We ran r2SCAN on the (110) surface of Ca13Al14 (C2/m) (ending in half a plane of CaAl2 over Ca) and found that its tensile surface stress τ averaged over in-plane directions is 1.1 N/m.

We ran r2SCAN on the (100) surface of ScTi2N (Cmmm) (ending in ScTi2N over ScTi2N) and found that its tensile surface stress τ averaged over in-plane directions is 1.1 N/m.

When the (11-20) surface of SrNi2Al9 (P6/mmm) (terminated by half a layer of Al, with 2 Al and SrNi2Al3 beneath) is calculated with r2SCAN, the tensile surface stress τ averaged over in-plane directions is 1.6 N/m.

When the (1 1 0) surface of ordered Hf0.5Zr0.5Au2 (P4/mmm) (HfZrAu4-terminated, with HfZrAu4 beneath) is calculated with r2SCAN, the tensile surface stress τ averaged over in-plane directions is 3.3 N/m.

We ran r²SCAN+rVV10 on the (1 0 0) surface of La3Au3Sb4 (I-43d) (terminated by half a layer of La2Au2, with 2 Sb beneath) and found that its tensile surface stress τ averaged over in-plane directions is 1.0 N/m.

We ran r2SCAN on the (01-12) surface of NaSr3NbO6 (R-3c) (ending in half a plane of NaSr over O) and found that its tensile surface stress τ averaged over in-plane directions is 0.3 N/m.

When the (0 1 0) surface of Ag2SbBS4 (Pmn21) (terminated by 2 Ag, with 2 S beneath) is calculated with r2SCAN, the tensile surface stress τ averaged over in-plane directions is 0.0 N/m.

We ran r²SCAN+rVV10 on the (0 0 1) surface of LaYTe3 (Cmcm) (terminated by half a layer of LaTe, with Te beneath) and found that its tensile surface stress τ averaged over in-plane directions is -0.2 N/m.